[PET-OMAD-S (machine-learned potential)] rock-salt CsF: unit cell volume = 210.2 Å³, number of formula units Z = 4
[r²SCAN] ZnCd3SSe2Te (Cm): unit cell volume = 443.1 Å³, number of formula units Z = 2
[r²SCAN] Ti2Co12P7 (P-6): unit cell volume (Z = 1) = 232.3 Å³
[PET-OMat-S (machine-learned potential)] BaMgSeTe (R3m): unit cell volume (hexagonal axes) = 379.9 Å³, number of atoms in the cell = 12
[r²SCAN] FeAg7O2 (R-3m): unit cell volume (hexagonal axes, 60 atoms) = 921.0 Å³, volume per atom = 15.35 Å³
[PET-OMAD-S (machine-learned potential)] MgHgCu8P4 (C2/m): unit cell volume = 397.0 Å³, number of atoms in the cell = 28
[r²SCAN] TiMo3 (Fm-3m): unit cell volume (Z = 4) = 249.0 Å³
[r²SCAN] Co3SnSi (P4/nmm): unit cell volume (80 atoms) = 1106 Å³
[r²SCAN] GaSbO4 (Cmmm): unit cell volume (Z = 2) = 129.8 Å³, volume per atom = 10.82 Å³
[r²SCAN] KGeTaS5 (P-1): unit cell volume (16 atoms) = 405.3 Å³
[r²SCAN] ordered Cs0.5Na0.5F (P4/nmm): unit cell volume (8 atoms) = 156.6 Å³
[DFT-LDA] A15 Nb3Pb: unit cell volume = 145.3 Å³, number of formula units Z = 2